[r2SCAN] Al4GeSiO10 (Amm2): unit cell volume (32 atoms) = 304.8 Å³
[PBEsol] RbK2I3 (Immm): cell volume V = 538.5 Å³, number of formula units Z = 2
[HSE06] Ti2WAl2 (No. 12): cell volume (Z = 2) = 159.1 Å³
[SevenNet-0 (machine-learned potential)] LiBiPb2O6 (No. 123): volume of the unit cell (Z = 1) = 153.6 Å³
[r2SCAN] Mg2As2O7 (P-1): cell volume V (22 atoms) = 260.8 Å³
[PBEsol] Sr2RuSnO6 (No. 87): unit cell volume = 253.4 Å³, number of formula units Z = 2
[r²SCAN+rVV10] SrZrGeO5 (No. 15): volume of the unit cell (32 atoms) = 446.7 Å³, volume per atom = 13.96 Å³
[PBEsol] α-titanium: unit cell volume = 33.27 Å³, number of atoms in the cell = 2, volume per atom = 16.63 Å³
[r²SCAN+rVV10] KY3Ag2Se6 (No. 12): unit cell volume (Z = 2) = 615.8 Å³
[PBEsol] K3TaSb2O9 (No. 65): volume of the conventional unit cell (Z = 2) = 378.4 Å³
[PBE] Ce2SnSiO8 (No. 119): unit cell volume = 342.8 Å³, number of formula units Z = 2
[r2SCAN] CeFeSi (No. 129): volume of the conventional unit cell (6 atoms) = 113.1 Å³, volume per atom = 18.85 Å³
[r²SCAN+U] YFe2O5 (No. 2): volume of the conventional unit cell (16 atoms) = 186.6 Å³
[r²SCAN+rVV10] Al2TiTe5 (No. 12): volume of the conventional unit cell (Z = 4) = 1008 Å³
[r2SCAN] La4GePTe2 (No. 10): conventional cell volume = 255.3 Å³, number of atoms in the cell = 8
[r2SCAN] CrSbS2 (No. 11): volume of the unit cell = 168.8 Å³, number of atoms in the cell = 8
[r2SCAN] NbON (C2/m): unit cell volume = 322.1 Å³, number of formula units Z = 8
[r2SCAN] La2CuNbO6 (No. 14): unit cell volume = 273.4 Å³, number of formula units Z = 2
[rVV10] HfZrTaSe6 (No. 8): unit-cell volume = 445.1 Å³, number of formula units Z = 2
[PBEsol] Ni2GaSnAl (No. 11): volume of the unit cell = 148.4 Å³, number of formula units Z = 2
[SevenNet-0 (machine-learned potential)] HfTiMo2N4 (Pmm2): conventional cell volume = 84.01 Å³, number of formula units Z = 1
[SevenNet-0 (machine-learned potential)] SrAl2ZrO6 (No. 123): unit cell volume = 103.8 Å³, number of atoms in the cell = 10
[SOGGA11] In3GaSbAs3 (No. 38): unit cell volume (16 atoms) = 463.0 Å³
[r²SCAN+rVV10] La2Mg2Te5 (Cmc21): cell volume V = 1106 Å³, number of atoms in the cell = 36
[PBEsol] half-Heusler MnNiSb (F-43m): cell volume = 197.2 Å³, number of formula units Z = 4, volume per atom = 16.43 Å³
[PBE] Ba2CoNiSe4 (No. 99): cell volume V = 196.2 Å³, number of formula units Z = 1, volume per atom = 24.52 Å³
[r2SCAN] YbAG (YbAG): cell volume (Z = 8) = 1691 Å³, volume per atom = 10.57 Å³
[r2SCAN] Zr2Ti2PbP (I4mm): volume of the conventional unit cell (Z = 2) = 228.0 Å³
[PBE+D3] CaCd2P2 (P-3m1): unit cell volume = 109.7 Å³, number of formula units Z = 1
[r2SCAN] Si3O5(OH)2 (No. 5): conventional cell volume = 574.6 Å³, number of atoms in the cell = 48
[PBEsol] TiSi3O8 (No. 65): volume of the unit cell (Z = 2) = 203.6 Å³
[r²SCAN+SOC] SrMgAu2 (No. 123): cell volume (Z = 1) = 89.34 Å³